First-principles data

[GGA-PBEsol] InAgCs₂Cl₆ double perovskite: unit-cell volume = 1119 Å³, number of atoms in the cell = 40
[r²SCAN+rVV10] CsICl₂ in R-3m, #166: volume of the conventional unit cell (hexagonal axes) = 411.4 Å³, number of formula units Z = 3, volume per atom = 34.28 Å³
[r²SCAN+rVV10] Ac₂BaI₈ in C2/m, #12: volume of the conventional unit cell (Z = 2) = 971.1 Å³
[r²SCAN] Mn4Pd5In in Pmmm: unit cell volume (Z = 1) = 153.0 Å³
[SOGGA11] InScFr₂I₆ in Fm-3m, #225: unit cell volume = 2505 Å³, number of atoms in the cell = 40
[GGA-PBE] ordered Mg₀.₅Zn₀.₅O in Cm, #8: conventional cell volume (24 atoms) = 294.6 Å³, volume per atom = 12.28 Å³
[GGA-PBEsol] Cu₄KRbCl₄I₂ in Pm, #6: unit cell volume = 306.2 Å³, number of formula units Z = 1
[r²SCAN] TiNb₂N₃ in Immm, #71: unit-cell volume = 123.9 Å³, number of atoms in the cell = 12